Simulation summary

We ran DFT (r2SCAN) on Ni8HfMg3 [R3m, rhombohedral] and found that its net moment is 0.00 μB/formula unit.

When Sr3WTe5 [Pmmm] is calculated with DFT (r2SCAN) (remark: the magnetic order is undecided), the magnetic moment is 0.00 μB/formula unit.

When Pt4IrNi7 [P-3m1, trigonal] is calculated with DFT (r2SCAN), the total spin moment is 0.00 μB/formula unit.

When ZnCu2GeTeS3 [Cm, monoclinic] is calculated with hybrid DFT (HSE06), the magnetic moment is 0.00 μB per formula unit.

When LaBeBO4 [I-4] is calculated with DFT (r2SCAN), the magnetic moment per formula unit is 0.00 μB.

We ran DFT (r2SCAN) on Li5NaAs2 [R-3m, rhombohedral] and found that its total magnetic moment is 0.00 μB/formula unit.

When vanadium(IV) fluoride (VF4) [Fdd2, orthorhombic] is calculated with r2SCAN+U+rVV10, the total magnetic moment per formula unit is 0.00 μB.

We ran DFT (r2SCAN) on Cu3Ni2 [C2/m, monoclinic] (remark: other calculations of this phase find no net moment) and found that its magnetic moment per formula unit is 0.86 μB.